trigonal AgGeF3 [P3]
functional: r²SCAN
cell volume V: 1085 Å³
number of formula units Z: 15
volume per atom: 14.47 Å³

hexagonal AlBeAsTe [P63mc]
functional: r²SCAN
cell volume V: 182.9 Å³
number of atoms in the cell: 8

rhombohedral Al3In4N6Sb [R3m]
functional: PET-OMAD-S (machine-learned potential)
cell volume V (hexagonal axes, 42 atoms): 643.6 Å³

tetragonal Zn5OSe4 [I-4m2]
functional: DFT-LDA
cell volume V (20 atoms): 385.0 Å³
volume per atom: 19.25 Å³

trigonal ZrSiC2 [P3m1]
functional: r²SCAN
cell volume V: 53.47 Å³
number of formula units Z: 1
volume per atom: 13.37 Å³

triclinic C2H4O3Se [P-1]
functional: r²SCAN+D4
cell volume V (20 atoms): 203.6 Å³

trigonal rubidium ruthenium fluoride (Rb2RuF6) [P-3m1]
functional: DFT-LDA
cell volume V: 128.0 Å³
number of formula units Z: 1

Li2HfSSe2 [C2/m]
functional: GGA-PBEsol
cell volume V (Z = 4): 486.3 Å³